DFT results

compound, symmetry, functional, result
iron vanadate (FeVO₄), No. 74, r2SCAN+U, cell volume (Z = 4) 251.3 Å³
Na2Mg2Si2O7, P-31m, r2SCAN, cell volume (13 atoms) 138.3 Å³
Mg2Pd5Ag3Au2, Cm, SevenNet-l3i5 (machine-learned potential), cell volume 401.1 Å³; number of formula units Z 2
Ca₃Nb₂O₈ (calcium niobium oxide), No. 12, r2SCAN, cell volume (Z = 2) 380.2 Å³
BaPb₂S₃ (barium lead sulfide), No. 164, PET-OMat-S (machine-learned potential), cell volume (Z = 1) 175.4 Å³
SrPdBr6, R-3, PBEsol, cell volume (hexagonal axes) 701.2 Å³; number of formula units Z 3
K₃ScAs₂ (potassium scandium arsenide), No. 72, r2SCAN+rVV10, cell volume (24 atoms) 798.2 Å³
La-Al-Sn compound La₆Al₂Sn, No. 71, r2SCAN, cell volume 1196 Å³; number of formula units Z 4
Cs4TlCe3Se8, R-3m, r2SCAN+rVV10, cell volume (hexagonal axes) 1647 Å³; number of formula units Z 3
Bi₂InN₃ (bismuth indium nitride), No. 164, PET-MAD-S 1.6 (machine-learned potential), cell volume 182.1 Å³; number of formula units Z 2
Y₆BiTe₇I₇, No. 155, r2SCAN+D4, "cell volume (hexagonal axes, 126 atoms) 5140 Å³"
ZnCu₃O₄ (zinc copper oxide), No. 223, PBEsol, cell volume 159.3 Å³; number of formula units Z 2
BaGe2S4, C2, r2SCAN, cell volume 363.6 Å³; number of atoms in the cell 14; volume per atom 25.97 Å³
PuNi3-type YNi₃, -, r2SCAN, "cell volume (hexagonal axes, 36 atoms) 508.5 Å³"
lanthanum indate (LaInO₃), No. 148, HSE06, "cell volume (hexagonal axes, 240 atoms) 3727 Å³"
cubic BaZrO3, Pm-3m, PBEsol, cell volume 73.16 Å³; number of atoms in the cell 5; volume per atom 14.63 Å³
Y₃Ni₄Sn₂Ge₂ (yttrium nickel tin germanide), No. 71, PBE, cell volume 405.2 Å³; number of formula units Z 2
CoF3, P-1, r2SCAN+U, cell volume (Z = 3) 180.5 Å³
Mn₂B₃ (manganese boride), No. 63, r2SCAN, cell volume 163.2 Å³; number of atoms in the cell 20
antifluorite sodium oxide, -, PBE, cell volume 174.7 Å³; number of formula units Z 4
cubic perovskite strontium titanate, -, rigid-ion Morse (force field), cell volume (5 atoms) 60.36 Å³; volume per atom 12.07 Å³
Ta₂RuCN₂, No. 6, PET-OMAD-S (machine-learned potential), cell volume (6 atoms) 67.41 Å³; volume per atom 11.24 Å³
Tl2MgI2Cl2, I4/mmm, r2SCAN+rVV10, cell volume 433.4 Å³; number of atoms in the cell 14
GeBi2SeTe3, R3m, rev-vdW-DF2, "cell volume (hexagonal axes, Z = 3) 656.1 Å³"
TaAl4, I4/m, HSE06, cell volume (Z = 2) 161.6 Å³
NaGdRuH₆ (sodium gadolinium ruthenium hydride), No. 216, r2SCAN, cell volume 349.0 Å³; number of formula units Z 4
FeCo2Sb, I4/mmm, SevenNet-l3i5 (machine-learned potential), cell volume (8 atoms) 106.6 Å³
LiSrSb (lithium strontium antimonide), No. 129, r2SCAN, cell volume (6 atoms) 167.6 Å³
SrIrO₄ (strontium iridium oxide), No. 13, r2SCAN, cell volume (Z = 2) 169.1 Å³; volume per atom 14.09 Å³
Sr₄Rh₃P (strontium rhodium phosphide), No. 25, HSE06, cell volume 216.4 Å³; number of formula units Z 1
Pt₂Ge₃ (platinum germanide), No. 164, vdW-DF3-opt1, cell volume (5 atoms) 89.05 Å³
Mg-Al compound MgAl₄, No. 166, PBE, cell volume (hexagonal axes) 264.1 Å³; number of atoms in the cell 15